{"formula": "rhombohedral scandium iridium hydride ScIrH6", "sg": "R-3m, rhombohedral", "xc": "DFT (r2SCAN)", "unit cell volume (hexagonal axes, 24 atoms) [Å³]": 182.4, "volume per atom [Å³]": 7.600}
{"formula": "SmNi2P2", "sg": "I4/mmm", "xc": "DFT (r2SCAN)", "unit cell volume [Å³]": 144.0, "number of formula units Z": 2}
{"formula": "FeMo3O6", "sg": "R3", "xc": "r2SCAN+U", "unit cell volume (hexagonal axes, Z = 3) [Å³]": 347.1, "volume per atom [Å³]": 11.57}
{"formula": "trigonal calcium lithium arsenide CaLi2As2", "sg": "P-3m1, trigonal", "xc": "BEEF-vdW", "unit cell volume [Å³]": 109.0, "number of atoms in the cell": 5}
{"formula": "Ga6AlN3P4", "sg": "R3m", "xc": "PET-OMat-S (machine-learned potential)", "unit cell volume (hexagonal axes) [Å³]": 702.9, "number of formula units Z": 3}
{"formula": "Cs3CaCe3S8", "sg": "R-3m", "xc": "r2SCAN+rVV10", "unit cell volume (hexagonal axes, 45 atoms) [Å³]": 1423}
{"formula": "half-Heusler ScNiBi", "sg": "F-43m, cubic", "xc": "r2SCAN+rVV10", "unit cell volume [Å³]": 236.5, "number of atoms in the cell": 12}
{"formula": "monoclinic palladium cobalt silicide PdCoSi2", "sg": "P21/m, monoclinic", "xc": "PET-OMat-S (machine-learned potential)", "unit cell volume [Å³]": 107.3, "number of atoms in the cell": 8}
{"formula": "Ba2SrTi3O9", "sg": "Cm", "xc": "PET-OMat-S+D3(BJ) (machine-learned potential)", "unit cell volume [Å³]": 382.6, "number of formula units Z": 2}
{"formula": "tetragonal barium lead telluride Ba2Pb5Te2", "sg": "P4/nmm, tetragonal", "xc": "r2SCAN+rVV10", "unit cell volume [Å³]": 662.4, "number of atoms in the cell": 18, "volume per atom [Å³]": 36.80}
{"formula": "trigonal GeSSe", "sg": "P3m1, trigonal", "xc": "DFT (LDA)", "unit cell volume [Å³]": 120.0, "number of atoms in the cell": 6}
{"formula": "tetragonal strontium scandium hafnium oxide SrSc2HfO6", "sg": "P4/mmm, tetragonal", "xc": "DFT (PBEsol)", "unit cell volume (Z = 1) [Å³]": 123.7}
{"formula": "rhombohedral barium tantalum phosphide BaTaP2", "sg": "R-3m, rhombohedral", "xc": "DFT (PBEsol)", "unit cell volume (hexagonal axes) [Å³]": 258.5, "number of formula units Z": 3}
{"formula": "gamma-selenious anhydride", "sg": "Pmc21, orthorhombic", "xc": "r2SCAN+rVV10", "unit cell volume (Z = 8) [Å³]": 333.6}
{"formula": "monoclinic lithium barium titanium nitride Li4Ba3Ti2N6", "sg": "C2/m, monoclinic", "xc": "r2SCANh", "unit cell volume (30 atoms) [Å³]": 442.2}
{"formula": "tetragonal barium nickel antimonide BaNi2Sb2", "sg": "P4/nmm, tetragonal", "xc": "DFT (r2SCAN)", "unit cell volume (Z = 2) [Å³]": 219.6}